Computed values

r2SCAN+U shifted to the HSE06 gap gives eveite (AsHMn$_2$O$_5$) a direct-transition absorption onset at α = 1 × 10⁴ cm⁻¹ of 3.85 eV, a calculated optical absorption onset relative to E$_g$ of 0.69 eV, a direct-transition absorption onset at α = 10 × 10⁴ cm⁻¹ of 5.02 eV, a direct optical absorption coefficient α at λ = 589 nm of 0.00 per μm and an ideal PCE at 0.5 μm absorber thickness (direct transitions only) of 0.7 %.
r2SCAN+U shifted to the HSE06 gap gives O$_{12}$PuRb$_4$U$_3$ [I4/mmm] a direct-transition absorption onset at α = 1 × 10⁴ cm⁻¹ of 3.15 eV, a calculated optical absorption onset relative to E$_g$ of 0.31 eV, a direct-transition absorption onset at α = 10 × 10⁴ cm⁻¹ of 4.45 eV, a direct optical absorption coefficient α at λ = 589 nm of 0.00 per μm and an ideal PCE at 0.5 μm absorber thickness (direct transitions only) of 2.7 %.